Calculations on CuScS2 in C2/m, #12 with DFT (r2SCAN) yield an effective electron mass at 3° to the c direction of 0.65 m₀, a me*[010] of 0.84 m₀ and an electron effective mass m* along a direction tilted 3° from the reciprocal axis a* of 3.9 m₀.
Calculations on VCl2·2H2O in C2/m, #12 with r²SCAN+U+rVV10 yield an effective mass of electrons at an angle of 24° to the normal of the ab plane of 1.2 m₀, a me* along [10−1] of 1.6 m₀ and a me*[010] of 23 m₀.
With r²SCAN+U+rVV10, we obtain for NiTc2O8 in P-3m1, #164 an effective mass of conduction electrons within the a–b plane of 5.8 m₀ and a me*[001] of 3.8 m₀.
With DFT (r2SCAN), we obtain for SrCaCuF6 in P-31c, #163 a me*[001] of 39 m₀.
With DFT (r2SCAN), we obtain for Cu4HfS4 in I-42m an effective mass of conduction electrons within the a–b plane of 0.39 m₀ and a me*[001] of 8.9 m₀.
Calculations on CsLiGd2S4 in Cmcm with r²SCAN+rVV10 yield an electron mass parallel to the a-axis of 0.36 m₀, a me*[010] of 0.99 m₀ and a me*[001] of 1.9 m₀.
With r²SCAN+U, we obtain for SrNiTeO6 in P312, #149 an effective mass of conduction electrons within the a–b plane of 2.4 m₀ and a me*[001] of 5.5 m₀.
With DFT (r2SCAN), we obtain for BaBeNpS4 in P21/m a me*[010] of 6.2 m₀ and an electron effective mass along an axis tilted 21 degrees from [10−1] of 26 m₀.
With r²SCAN+U, we obtain for Li6CrCl8 in I4/mmm, #139 an effective mass of conduction electrons within the a–b plane of 2.3 m₀ and a me*[001] of 30 m₀.
With r²SCAN+rVV10, we obtain for Ba3ScP3 in Pnma, #62 a me*[010] of 0.90 m₀, an electron mass parallel to the a-axis of 1.1 m₀ and a me*[001] of 1.7 m₀.
Calculations on WBr2Cl2 in C2/m, #12 with r²SCAN+U+rVV10 yield an electron mass parallel to the a-axis of 1.8 m₀ and a me*[010] of 3.6 m₀.
With r²SCAN+rVV10, we obtain for Fr2Cd2Te3 in C2/m, #12 a me*[010] of 0.21 m₀, an effective mass of electrons at an angle of 17° to the normal of the ab plane of 0.39 m₀ and a me* (17° from [100]) of 2.2 m₀.
With DFT (r2SCAN), we obtain for BaAg2GaF8 in P-1, #2 an effective mass of electrons at an angle of 12° to the normal of the ab plane of 13 m₀ and an electron effective mass along an axis tilted 20 degrees from [110] of 24 m₀.
Calculations on GaSbO4 in Cmmm, #65 with DFT (r2SCAN) yield a me*[001] of 0.22 m₀, an electron mass parallel to the a-axis of 0.23 m₀ and a me*[010] of 0.30 m₀.
With r²SCAN+U, we obtain for namansilite (NaMnSi2O6) a me* (3° from [100]) of 1.1 m₀, a me*[010] of 1.6 m₀ and an effective mass of electrons at an angle of 3° to the normal of the ab plane of 12 m₀.
With DFT (r2SCAN), we obtain for ordered K0.5Li1.5O in P2_1/c, #14 an electron mass parallel to the a-axis of 0.56 m₀, a me*[010] of 0.63 m₀ and a me*[001] of 0.65 m₀.
Calculations on RbLaPdO3 in C2/m, #12 with DFT (r2SCAN) yield a me*[010] of 0.18 m₀, a me* (2° from [100]) of 2.7 m₀ and an effective mass of electrons at an angle of 2° to the normal of the ab plane of 32 m₀.
With r²SCAN+rVV10, we obtain for Na3BaSr2As2P in Amm2 an electron mass parallel to the a-axis of 0.21 m₀, a me*[001] of 0.79 m₀ and a me*[010] of 1.1 m₀.
Calculations on TlCaTmBr6 in P-31c, #163 with r²SCAN+rVV10 yield an effective mass of conduction electrons within the a–b plane of 1.4 m₀ and a me*[001] of 0.94 m₀.
With r²SCAN+rVV10, we obtain for CsYGeS3 in P2_1/m, #11 a me*[010] of 0.18 m₀, an electron effective mass along an axis tilted 17 degrees from [10−1] of 7.5 m₀ and an electron effective mass along an axis tilted 2 degrees from [101] of 21 m₀.
With DFT (r2SCAN), we obtain for LaHgO2Br in P2_1/m, #11 an electron mass parallel to the a-axis of 0.29 m₀, a me*[010] of 0.81 m₀ and an effective mass of electrons along the ab-plane normal of 1.1 m₀.
With r²SCAN+rVV10, we obtain for K3PaCl7 in Cm, #8 an effective mass of electrons at an angle of 14° to the normal of the ab plane of 41 m₀ and a me*[010] of 45 m₀.
Calculations on Li2HfTiRh2Sn2 in P-4m2, #115 with DFT (r2SCAN) yield an effective mass of conduction electrons within the a–b plane of 2.5 m₀ and a me*[001] of 1.9 m₀.
With r²SCAN+rVV10, we obtain for K3Bi3NpSe8 in R-3m, #166 an effective mass of conduction electrons within the a–b plane of 9.1 m₀ and a me*[001] of 9.8 m₀.